Simulation summary

## elpasolite K2NaScF6 (space group Fm-3m)
r2SCAN results
remark: has imaginary modes
largest imaginary phonon frequency: -66 cm-1
phonon cut-off frequency ν_max: 584 cm-1
highest zone-centre LO frequency: 584 cm-1

## AgBi4S7 (space group Cm)
r2SCAN+rVV10 results
remark: has imaginary modes
largest imaginary phonon frequency: -14 cm-1
phonon cut-off frequency ν_max: 298 cm-1

## orthorhombic CaAu2SnSe4 (space group I222)
r2SCAN+rVV10 results
remark: has imaginary modes
largest imaginary phonon frequency: -55 cm-1
phonon cut-off frequency ν_max: 257 cm-1
highest zone-centre LO frequency: 245 cm-1

## orthorhombic Li3RhH6 (space group Pnma)
r2SCAN results
remark: has imaginary modes
largest imaginary phonon frequency: -194 cm-1
phonon cut-off frequency ν_max: 2111 cm-1
highest zone-centre LO frequency: 2110 cm-1

## c-hafnium(IV) oxide
r2SCAN results
remark: has imaginary modes
largest imaginary phonon frequency: -230 cm-1
phonon cut-off frequency ν_max: 709 cm-1
highest zone-centre LO frequency: 634 cm-1

## Ge4As2Te7 (space group R-3m)
r2SCAN+rVV10 results
remark: has imaginary modes
largest imaginary phonon frequency: -86 cm-1

## monoclinic Ag2TiTe3O12 (space group C2/m)
r2SCAN results
remark: has imaginary modes
largest imaginary phonon frequency: -11 cm-1
phonon cut-off frequency ν_max: 890 cm-1

## pyrochlore Y2V2O7
r2SCAN+U results
remark: has imaginary modes
largest imaginary phonon frequency: -190 cm-1
phonon cut-off frequency ν_max: 764 cm-1